MACE-MPA-0 (machine-learned potential) gives AuAsTe4 in C2/m (+1.5% uniaxial strain along [100], other dimensions held) a lowest optical phonon frequency at Γ (imaginary shown as negative) of 23.92 cm^-1.

r²SCAN+D3(BJ) predicts that CuCNSe in P63mc has a lowest optical phonon frequency at Γ (imaginary shown as negative) of 17.42 cm^-1, an ε∞ (isotropic average) of 4.617, a n_avg (long-wavelength limit, mean over directions) of 2.149 and a birefringence n∥ − n⊥ relative to the optic axis of 0.450.

AM05 gives bismuth oxysulfide in P-3m1 (ε_biax = -2% in the (0001) plane) a lowest optical phonon frequency at Γ (imaginary shown as negative) of 72.96 cm^-1.

DFT (PBEsol) predicts that Ta4Ge3Sn in R3m has a lowest optical phonon frequency at Γ (imaginary shown as negative) of 13.41 cm^-1.